crystal, space group, case, method, result
C11H9ClN2O2, "P-1, triclinic", -, r2SCAN+rVV10, C24 5.2 GPa; C25 0.9 GPa; C26 8.3 GPa; C34 5.6 GPa; C35 -3.4 GPa; C36 -3.0 GPa
Rh4Ni, "I4/m, tetragonal", pressurized to 10 GPa, DFT-HSE06, min. optical phonon freq. at Γ (imag. as negative) 146.2 cm⁻¹
C10H6I2N2O4, P-1, -, r2SCAN+D3(BJ), directional harmonic mean hole mass ⟨1/mh*⟩⁻¹ 3.738 m_e
GeSi3, "P2/m, monoclinic", ε_biax = -1.5% in the (010) plane, PET-OMat-S (machine-learned potential), mean atomic volume 21 Å^3/atom